Simulation summary

r2SCAN+rVV10 predicts that Ga2SiS5 (P2) has a magnetic moment of 0.00 μB/atom.

DFT (r2SCAN) predicts that Sr3Mg4Au4 (No. 71) has a real part of the relative permittivity at 633 nm of -13 and an imaginary part of the dielectric constant at a wavelength of 633 nm of 11.

DFT (r2SCAN) gives FeZnSb2 (P-3m1) an ε″ (interband, 3 eV) of 17 and an ε″ (interband, 5 eV) of 7.4.

r2SCAN with HSE06 band edges predicts that a Cu self-interstitial (Cu_i) in YCuSe2 (No. 12) (at the defect's most favorable μ limit) has a formation energy ΔE_f with the Fermi level at the center of the bandgap of 0.75 eV.

DFT (r2SCAN) gives MgZr2Ir2 (No. 71) a density of states at the Fermi level with spin-orbit coupling of 0.74 per eV per atom and a binding energy per atom relative to free atoms (SOC included) of 5.88 eV atom⁻¹.

r2SCAN and r2SCAN+rVV10 predicts that defect chalcopyrite cadmium gallium selenide (remark: signs depend on the cell's orientation) has an ionic part of the EO coefficient r41 of 0.81 pm/V, an ionic part of the EO coefficient r63 of 0.09 pm/V, an ionic part of the EO coefficient r13 of 0.05 pm/V and an ionic part of the EO coefficient r51 of -0.01 pm/V.

r2SCAN+U shifted to the HSE06 gap predicts that Ca4Mn3O10 (No. 61) has a calculated onset–gap separation (E_onset − E_gap) of 0.13 eV, a photon energy hν at the 10 per micron onset of direct absorption of 2.95 eV, an α_direct at λ = 589 nm of 0.00 per μm and a photovoltaic efficiency limit of a 0.5 μm film from direct optical transitions of 8.4 %.

DFT (r2SCAN) predicts that TiTe2 (P63mc) (+4.5% biaxial strain in the (0001) plane, other dimensions held) has a DOS within ~0.2 eV of E_F of 0.475 states/eV per atom.

HSE06+D3(BJ) predicts that the neutral Zr vacancy (V_Zr) in ZrSHCl (No. 160) (28-atom simulation cell) (remark: doubtful: the moment doesn't fit the electron count, so bands are partly filled on this k-mesh) has a calculated largest spacing between adjacent energy levels near the Fermi level of 2.551 eV, a calculated electronic gap between occupied and empty levels of 0.000 eV, a net spin magnetization integrated over the cell of 0.500 μB and a largest local magnetic moment (spin contribution) of 0.072 μB.

DFT (r2SCAN) gives Na3Sr2SbO6 (No. 12) a formation energy relative to the convex hull of 15 meV atom⁻¹, a cohesive energy (E_coh) of 4.40 eV atom⁻¹, a ρ of 4.41 g/cm^3 and a heat of formation with spin-orbit effects included of -2.198 eV atom⁻¹.

r2SCAN+rVV10 gives Ba2Pd3As2 (P21/c) a mean atoms-in-molecules (AIM) charge on Ba of 1.30 e, a mean atoms-in-molecules (AIM) charge on Pd of -0.52 e and a mean atoms-in-molecules (AIM) charge on As of -0.52 e.

DFT (r2SCAN) predicts that AgMg5S6 (C2/m) has a compression modulus of 78 GPa.

DFT (r2SCAN) gives TiCo3H (No. 221) a R at λ = 450 nm of 64 %, a R at λ = 550 nm of 69 %, a R at λ = 633 nm of 65 % and a R at λ = 650 nm of 65 %.

DFT (r2SCAN) predicts that a (010)-oriented Hf5NbC6 surface (No. 12) (outermost layer Hf2C2, subsurface HfNbC2) has an out-of-plane displacement of outer carbon atoms (positive away from the slab centre) of -0.08 Å and an out-of-plane displacement of outer hafnium atoms (positive away from the slab centre) of -0.14 Å.

vdW-DF2 predicts that La3Hf2ScGa6 (No. 65) (remark: doubtful: the cell and its end members may not have kept one structure) has a formation energy referenced to the P4/mmm phases of LaScGa2 and LaHfGa2 of -0.993 meV atom⁻¹.

DFT (r2SCAN) gives a substitutional Au impurity at the Mg site (Au_Mg) in MgLaNO (No. 26) (on 1 of 8 sublattice sites) a net spin magnetization integrated over the cell of 0.998 μB and a largest local magnetic moment (spin contribution) of 0.146 μB.

DFT (r2SCAN) predicts that Ca2AuSn (Amm2) has an ω_p of 3.30 eV, an rms Fermi velocity ⟨v_F²⟩^(1/2) of 5.74 ×10⁵ m/s, a ρ_0λ product of 29.3 ×10⁻¹⁶ Ω m², a smallest intraband plasma frequency of 2.04 eV, a Drude plasma energy (maximum over directions) of 4.91 eV and a ρλ product along the best axis of 16.3 ×10⁻¹⁶ Ω m².

DFT (r2SCAN) gives Y6As3P2Te (C2/m) a R at λ = 450 nm of 35 %, a R at λ = 550 nm of 35 %, a R at λ = 633 nm of 34 % and a R at λ = 650 nm of 34 %.

r2SCAN+rVV10 gives the (100) surface of Pd2P3S (Pbcn) a surface ionisation energy of 5.66 eV.

DFT (r2SCAN) gives Ca5Au3 (No. 140) a mean atoms-in-molecules (AIM) charge on Ca of 1.30 e and a mean atoms-in-molecules (AIM) charge on Au of -2.12 e.

r2SCAN+D3(BJ) predicts that MoVSe4 (No. 187) has an a-axis lattice constant of 3.313 Å, a unit-cell edge length c of 12.88 Å, a ρ of 6.279 g/cm^3 and an avg. NN distance r_NN of 2.505 Å.

DFT (PBEsol) predicts that VMo2C2 (R-3m) has an atomic volume of 10.8 Å³ per atom.

DFT (r2SCAN) gives Ba2NpO4 (No. 139) a magnetic moment of 0.43 μB/atom.

DFT (r2SCAN) predicts that NaLi2ZnF6 (No. 15) has an energy separation between the spin-up and spin-down valence band maxima of 0.37 eV and a spin splitting between the conduction band edges of 7.05 eV.